Computed values

| compound | space group | theory | CV at 50 K [J/(mol K)] | CV at 100 K [J/(mol K)] | CV at 200 K [J/(mol K)] | CV at 298 K [J/(mol K)] | CV at 600 K [J/(mol K)] | CV at 1000 K [J/(mol K)] | lab value |
|---|---|---|---|---|---|---|---|---|---|
| lacunar spinel GeV4S8 | - | r²SCAN | 42 | 136 | 246 | 285 | 313 | 320 | - |
| Sr2CaS3 | Immm | r²SCAN+rVV10 | 35.4 | 90.6 | 130.2 | 140.4 | 147.0 | 148.8 | - |
| Tl4HgBr6 | P4/mnc | r²SCAN+rVV10 | 201 | 250 | 267 | 272 | 274 | 274 | - |
| PdAs2 | C2/c | r²SCAN | 19.5 | 44.4 | 64.2 | 69.6 | 73.5 | 74.4 | - |
| Ga4AsP3 | P-43m | r²SCAN | 40.0 | 94.4 | 155.2 | 176.8 | 193.6 | 197.6 | - |
| Ga2ZnTe4 | I-42m | r²SCAN+rVV10 | 74.9 | 129.5 | 160.3 | 168.0 | 172.9 | 174.3 | Ga2ZnTe4 (phase not stated): heat capacity 174.8 J/(mol K) (300 K, smoothed values) |
| AuPdF6 | P2_1/c | r²SCAN+rVV10 | 42.4 | 87.2 | 141.6 | 166.4 | 189.6 | 196.0 | - |
| CuCaSF | P4/nmm | r²SCAN | 23.2 | 53.6 | 82.0 | 90.8 | 97.6 | 98.8 | - |